Simulation summary

formula; space group; theory; g(E_F) [per eV per atom]
MgIn₃Ga; No. 2; r2SCAN meta-GGA; 0.36